First-principles data

[DFT-HSE06] wurtzite gallium mononitride (space group P6₃mc), V_{Ga}-Be_{Ga} associate (remark: Be_Ga–v_Ga can rearrange into a lower defect; another spin is within 0.1 eV): total spin moment for q = -1 = 3 Bohr magnetons
[DFT-HSE06] α-quartz SiO2 (space group P3221), S on O's site next to a vacancy of O (remark: S_O–v_O(+2) has rearranged away from the named sites; S_O–v_O(+2) may not be converged): total spin moment for q = +2 = 0 Bohr magnetons
[DFT-HSE06] ordered Hf₀.₅Zr₀.₅O₂ (space group Pc), Y_{Zr}-Sr_{Hf} associate, alloy with ordered site occupancy (remark: the host may rearrange around Sr_Hf–Y_Zr(+1)): total spin moment for q = +1 = 2 Bohr magnetons
[DFT-HSE06] wurtzite zinc monoxide, Mg_{Zn}-Ag_{Zn} associate: total spin moment for q = +1 = 2 Bohr magnetons, total spin moment for q = 0 = 1 Bohr magnetons, total spin moment for q = -1 = 0 Bohr magnetons